Computed values

[r²SCAN + SOC] monoclinic As3Mg2Sr2 in #12, holes (remark: The undoped crystal's own electrons and holes change the coefficient by 10 μV/K or more up to 10¹⁸ per cm³ at 600 K and up to 10¹⁹ at 900 K, and the second set's often at heavier doping and lower temperature too. Those values hang on the gap, and on giving electrons and holes the same relaxation time. r2SCAN usually makes a gap too narrow. HSE06 gives these bands a gap of 1.00 eV): absolute Seebeck coefficient S(T = 600 K) at doping level N = 1e+18 cm⁻³ = 563 μV K⁻¹, absolute Seebeck coefficient S(T = 600 K) at doping level N = 1e+19 cm⁻³ = 382 μV K⁻¹, absolute Seebeck coefficient S(T = 600 K) at doping level N = 1e+20 cm⁻³ = 191 μV K⁻¹, absolute Seebeck coefficient S(T = 600 K) at doping level N = 1e+21 cm⁻³ = 22 μV K⁻¹
[HSE06 hybrid DFT] cubic O6RhSr2Ta in #225: theoretical direct band gap = 3.31 eV, theoretical band gap with SOC = 3.26 eV, theoretical E_g^dir (with SOC) = 3.26 eV
[r2SCAN meta-GGA] amorphous Sn44In29Zn17W10 oxide (remark: a learned potential made the glass): dielectric constant κ (static) = 15.869
[r2SCAN meta-GGA] monoclinic AuBi3Ni in #12: density of states at the Fermi energy = 0.39 per eV per atom
[r2SCAN meta-GGA] monoclinic DyLi3Se6Sm2 in #12: out-of-plane hole effective mass (⊥ ab) = 0.34 m₀, hole effective mass along b = 1.9 m₀, a-axis hole effective mass = 1.9 m₀
[PBEsol+DMFT] PdNiF6 in R-3, +1.5% shear strain between [0001] and [11-20]: long-time d-shell moment in the paramagnet (maximum over sites) = 1.907 μ_B, max. d-shell μ_inst = 1.934 μ_B
[r²SCAN+rVV10] trigonal Br6LiOsRb in #149: ab-plane hole mass = 5.8 m₀
[HSE06 hybrid DFT] HfGeS in P4/nmm: theoretical bandgap = 0.00 eV
[r²SCAN + SOC] monoclinic Ag2Ge3Te4 in #12: band gap E_g including spin-orbit coupling (r2SCAN) = 0.39 eV
[r²SCAN+rVV10] Rb2CaCuBr6 in P4/mmm: nearest-neighbour bond length d(Cu–Br) = 2.39 Å, nearest-neighbour bond length d(Ca–Br) = 2.74 Å, nearest-neighbour bond length d(Rb–Br) = 3.64 Å
[r²SCAN+rVV10] triclinic C18H5BO2NSClF10 in #2, (001) face: specific surface energy = 0.13 J/m^2
[r2SCAN meta-GGA] orthorhombic manganese silicide in #63: max. atomic moment = 2.38 μ_B, μ_0M = 0.00 T, Fermi-level spin polarization magnitude = 0.00 %, min(E_non-FM) − E_FM = -74 meV per magnetic atom; vs measured: MnSi (B20, P213): saturation magnetisation 0.205 T (bulk); MnSi (cubic B20, P213): ordered moment 0.4 μB (for Mn, helimagnetic ordered state)
[r²SCAN shifted to the HSE06 gap] Na2Mn(NH2)4 in P21/c: 589 nm refractive index along an indicatrix axis inclined at 7° to a = 1.67, index of refraction along b at a wavelength of 589 nm = 1.69, refractive index at 589 nm for light polarized nearly perpendicular to the ab plane = 1.72
[r2SCAN meta-GGA] monoclinic Ba8Ga2Ge in #12: d ln M/d ln V = 3.13, bulk modulus of elasticity = 12.6 GPa
[r2SCAN meta-GGA] orthorhombic B2IrY in #38: mean atomic volume = 14.9 A^3/atom
[r²SCAN+U] monoclinic BrMnO4Tc in #12: hole eff. mass (13° from a) = 6.1 m₀, hole eff. mass (13° from ab-plane normal) = 12 m₀, hole effective mass along b = 13 m₀
[r²SCAN+rVV10] orthorhombic tungsten(VI) fluoride: nearest-neighbour bond length d(W–F) = 1.84 Å
[r2SCAN meta-GGA] hafnium zirconate in #14: mean net atomic charge of Hf from Bader analysis = 2.75 e, mean net atomic charge of Zr from Bader analysis = 2.72 e, mean net atomic charge of O from Bader analysis = -1.37 e
[r2SCAN meta-GGA] Ca5Si2P in I4/mcm: mean Bader basin volume V_Bader of Ca = 16.0 Å3, mean Bader basin volume V_Bader of Si = 37.0 Å3, mean Bader basin volume V_Bader of P = 45.0 Å3
[r2SCAN meta-GGA] tetragonal AsAuO4 in #82, (100) face, film 6.0 angstroms in thickness: specific surface energy = 0.47 J/m^2
[vdW-DF2] rhombohedral CsSbSn in #160: mean atomic volume = 46.6 A^3/atom
[WC] V4In2CO in P-3m1: mean atomic volume = 13.3 A^3/atom
[r2SCAN meta-GGA] hexagonal strontium hexagallate in #186: B/G = 2.27, speed of longitudinal sound waves = 6.98 km/s, transverse speed of sound = 3.67 km/s, average elastic wave velocity v_m = 4.11 km/s, T_Debye = 561 K, minimum lattice thermal conductivity = 1.7 W m⁻¹ K⁻¹
[r²SCAN+U] hexagonal Ce2Cl3I3 in #174: modulus of the chlorine nuclear quadrupole coupling e²Qq/h = 12.5 MHz, highest-frequency Cl NQR line = 6.25 MHz